Calculated properties

Formula	Symmetry	Functional	Result
CDW phase of 1T-titanium(IV) selenide	-	r²SCAN+rVV10	mean Bader basin volume (Ti) 9.5 Å³; mean Bader basin volume (Se) 28.4 Å³
Sc3CoGa3Sn2	P-62m	r²SCAN	mean Bader basin volume (Sc) 12.2 Å³; mean Bader basin volume (Co) 16.6 Å³; mean Bader basin volume (Ga) 18.5 Å³; mean Bader basin volume (Sn) 31.1 Å³
Pt₂Se₆V	P2₁/m	r²SCAN+rVV10	mean Bader basin volume (Pt) 17.3 Å³; mean Bader basin volume (V) 10.0 Å³; mean Bader basin volume (Se) 25.7 Å³
YAg3Ni4O12	Im-3	r²SCAN+U	mean Bader basin volume (Ag) 12.9 Å³; mean Bader basin volume (Y) 11.6 Å³; mean Bader basin volume (Ni) 7.3 Å³; mean Bader basin volume (O) 10.1 Å³
Al₄CaLaRh₂	Amm2	r²SCAN	mean Bader basin volume (Ca) 14.2 Å³; mean Bader basin volume (La) 23.1 Å³; mean Bader basin volume (Rh) 33.4 Å³; mean Bader basin volume (Al) 14.2 Å³
AuS₄Ti₂	Fd3̄m	r²SCAN	mean Bader basin volume (Au) 23.2 Å³; mean Bader basin volume (Ti) 9.4 Å³; mean Bader basin volume (S) 23.2 Å³
Pr10C4Br15	P-1	r²SCAN+rVV10	mean Bader basin volume (Pr) 21.4 Å³; mean Bader basin volume (C) 15.5 Å³; mean Bader basin volume (Br) 38.3 Å³
La₃O₈PuRb₄	R3̄m	r²SCAN+U	mean Bader basin volume (Rb) 25.1 Å³; mean Bader basin volume (La) 19.4 Å³; mean Bader basin volume (Pu) 19.3 Å³; mean Bader basin volume (O) 16.7 Å³
C₂H₁₂FeN₁₀O₆	P1̄	r²SCAN+rVV10	mean Bader basin volume (Fe) 8.5 Å³; mean Bader basin volume (C) 5.5 Å³; mean Bader basin volume (O) 17.5 Å³; mean Bader basin volume (N) 12.9 Å³; mean Bader basin volume (H) 1.7 Å³
Ni₅PtTe₁₂	C2/m	r²SCAN+rVV10	mean Bader basin volume (Ni) 12.4 Å³; mean Bader basin volume (Pt) 20.6 Å³; mean Bader basin volume (Te) 28.8 Å³
O₆SrTeTi	P3̄1c	r²SCAN	mean Bader basin volume (Sr) 17.7 Å³; mean Bader basin volume (Ti) 6.9 Å³; mean Bader basin volume (Te) 8.5 Å³; mean Bader basin volume (O) 15.4 Å³
Ca₅Cu	P4/mmm	r²SCAN	mean Bader basin volume (Ca) 33.4 Å³; mean Bader basin volume (Cu) 42.5 Å³
BiLa₈Sn₅	I4̄	r²SCAN	mean Bader basin volume (La) 26.5 Å³; mean Bader basin volume (Sn) 44.1 Å³; mean Bader basin volume (Bi) 45.2 Å³
La₁₀N₃Sn₄	I4/mmm	r²SCAN	mean Bader basin volume (La) 24.7 Å³; mean Bader basin volume (Sn) 46.7 Å³; mean Bader basin volume (N) 14.9 Å³
Fe₄Hf₅Ni	P4/mmm	r²SCAN	mean Bader basin volume (Hf) 14.0 Å³; mean Bader basin volume (Fe) 17.1 Å³; mean Bader basin volume (Ni) 17.2 Å³
K6TcP4	P63mc	r²SCAN+rVV10	mean Bader basin volume (K) 24.4 Å³; mean Bader basin volume (Tc) 18.2 Å³; mean Bader basin volume (P) 43.2 Å³
Rb3Sr2NpSe6	C2/m	r²SCAN+rVV10	mean Bader basin volume (Rb) 29.2 Å³; mean Bader basin volume (Sr) 19.7 Å³; mean Bader basin volume (Np) 19.9 Å³; mean Bader basin volume (Se) 41.0 Å³
CuIr₂Ni	P4mm	r²SCAN	mean Bader basin volume (Ni) 10.6 Å³; mean Bader basin volume (Ir) 14.8 Å³; mean Bader basin volume (Cu) 10.7 Å³
C₁₄H₂₄O₂	P2₁	r²SCAN+rVV10	mean Bader basin volume (C) 7.7 Å³; mean Bader basin volume (H) 6.3 Å³; mean Bader basin volume (O) 16.5 Å³
FO₃ScTe	Pnna	r²SCAN	mean Bader basin volume (Sc) 8.4 Å³; mean Bader basin volume (Te) 18.8 Å³; mean Bader basin volume (O) 15.0 Å³; mean Bader basin volume (F) 16.4 Å³
Li₃NpS₄	P2/c	r²SCAN	mean Bader basin volume (Li) 3.8 Å³; mean Bader basin volume (Np) 17.7 Å³; mean Bader basin volume (S) 30.5 Å³
K2BaSbF	P4/mmm	r²SCAN+rVV10	mean Bader basin volume (K) 21.0 Å³; mean Bader basin volume (Ba) 29.6 Å³; mean Bader basin volume (Sb) 62.0 Å³; mean Bader basin volume (F) 15.4 Å³
LaPS₄	P2₁/m	r²SCAN+rVV10	mean Bader basin volume (La) 21.5 Å³; mean Bader basin volume (P) 9.9 Å³; mean Bader basin volume (S) 29.2 Å³
Ru₄SmSn₆	I4̄2m	r²SCAN	mean Bader basin volume (Sm) 19.9 Å³; mean Bader basin volume (Ru) 19.7 Å³; mean Bader basin volume (Sn) 22.3 Å³